Computed values

Within r2SCAN, Ca2IrAuN (space group P4/mmm) (remark: metallic, and in good metals electrons carry most of the heat) is found to have a Pugh's ductility index (B/G) of 1.93, a longitudinal wave speed c$_{L}$ of 4.32 km/s, a v$_{t}$ of 2.39 km/s, an average sound speed v$_{avg}$ of 2.67 km/s, a Debye temperature of 297 K and a minimum lattice thermal conductivity κ$_{min}$ of 0.71 W m⁻¹ K⁻¹.
Within r2SCAN, tetragonal Ti$_{2}$VZn (space group P4/mmm) (remark: metallic, and in good metals electrons carry most of the heat) is found to have a Pugh's ductility index (B/G) of 2.30, a longitudinal wave speed c$_{L}$ of 5.83 km/s, a v$_{t}$ of 3.06 km/s, an average sound speed v$_{avg}$ of 3.42 km/s, a Debye temperature of 407 K and a minimum lattice thermal conductivity κ$_{min}$ of 1.1 W m⁻¹ K⁻¹.
monoclinic Y$_{5}$ZrSb$_{6}$ (space group C2/m) was studied in r²SCAN+rVV10 (remark: metallic, and in good metals electrons carry most of the heat), where its Pugh's ductility index (B/G) equals 1.63, its longitudinal wave speed c$_{L}$ equals 4.59 km/s, its v$_{t}$ equals 2.67 km/s, its average sound speed v$_{avg}$ equals 2.96 km/s, its Debye temperature equals 289 K and its minimum lattice thermal conductivity κ$_{min}$ equals 0.59 W m⁻¹ K⁻¹.
monoclinic LaFeN$_{3}$ (space group C2/m) was studied in r2SCAN, where its Pugh's ductility index (B/G) equals 4.87, its longitudinal wave speed c$_{L}$ equals 4.70 km/s, its v$_{t}$ equals 1.89 km/s, its average sound speed v$_{avg}$ equals 2.14 km/s, its Debye temperature equals 253 K and its minimum lattice thermal conductivity κ$_{min}$ equals 0.74 W m⁻¹ K⁻¹.
Within r2SCAN, tetragonal ScTiCu$_{4}$Ga$_{2}$ (space group P4/mmm) (remark: metallic, and in good metals electrons carry most of the heat) is found to have a Pugh's ductility index (B/G) of 2.50, a longitudinal wave speed c$_{L}$ of 5.29 km/s, a v$_{t}$ of 2.70 km/s, an average sound speed v$_{avg}$ of 3.03 km/s, a Debye temperature of 376 K and a minimum lattice thermal conductivity κ$_{min}$ of 1.0 W m⁻¹ K⁻¹.
Within r2SCAN, orthorhombic TaIr$_{2}$Zn (space group Pmmm) (remark: metallic, and in good metals electrons carry most of the heat) is found to have a Pugh's ductility index (B/G) of 2.41, a longitudinal wave speed c$_{L}$ of 4.80 km/s, a v$_{t}$ of 2.48 km/s, an average sound speed v$_{avg}$ of 2.78 km/s, a Debye temperature of 337 K and a minimum lattice thermal conductivity κ$_{min}$ of 0.90 W m⁻¹ K⁻¹.
Within r2SCAN, cubic Sn(SeO$_{3}$)$_{2}$ (space group Pa$\bar{3}$) is found to have a Pugh's ductility index (B/G) of 1.57, a longitudinal wave speed c$_{L}$ of 4.13 km/s, a v$_{t}$ of 2.42 km/s, an average sound speed v$_{avg}$ of 2.69 km/s, a Debye temperature of 321 K and a minimum lattice thermal conductivity κ$_{min}$ of 0.80 W m⁻¹ K⁻¹.
Ag2Sc2TiS6 (space group P-31m) was studied in r2SCAN, where its Pugh's ductility index (B/G) equals 3.29, its longitudinal wave speed c$_{L}$ equals 4.77 km/s, its v$_{t}$ equals 2.22 km/s, its average sound speed v$_{avg}$ equals 2.50 km/s, its Debye temperature equals 276 K and its minimum lattice thermal conductivity κ$_{min}$ equals 0.70 W m⁻¹ K⁻¹.
Within r²SCAN+rVV10, C4H10ClNO3 (space group P21) is found to have a Pugh's ductility index (B/G) of 3.92, a longitudinal wave speed c$_{L}$ of 3.93 km/s, a v$_{t}$ of 1.72 km/s, an average sound speed v$_{avg}$ of 1.94 km/s, a Debye temperature of 269 K and a minimum lattice thermal conductivity κ$_{min}$ of 0.89 W m⁻¹ K⁻¹.
Tb7MnI12 (space group R-3) was studied in r²SCAN+rVV10, where its Pugh's ductility index (B/G) equals 1.51, its longitudinal wave speed c$_{L}$ equals 2.62 km/s, its v$_{t}$ equals 1.55 km/s, its average sound speed v$_{avg}$ equals 1.72 km/s, its Debye temperature equals 154 K and its minimum lattice thermal conductivity κ$_{min}$ equals 0.29 W m⁻¹ K⁻¹.
1T-HfTe$_{2}$ (space group P$\bar{3}$m1) was studied in r²SCAN+rVV10, where its Pugh's ductility index (B/G) equals 1.31, its longitudinal wave speed c$_{L}$ equals 2.68 km/s, its v$_{t}$ equals 1.65 km/s, its average sound speed v$_{avg}$ equals 1.82 km/s, its Debye temperature equals 172 K and its minimum lattice thermal conductivity κ$_{min}$ equals 0.34 W m⁻¹ K⁻¹.
ErRu2P2 (space group I4/mmm) was studied in r2SCAN (remark: metallic, and in good metals electrons carry most of the heat), where its Pugh's ductility index (B/G) equals 1.68, its longitudinal wave speed c$_{L}$ equals 5.95 km/s, its v$_{t}$ equals 3.43 km/s, its average sound speed v$_{avg}$ equals 3.81 km/s, its Debye temperature equals 457 K and its minimum lattice thermal conductivity κ$_{min}$ equals 1.2 W m⁻¹ K⁻¹.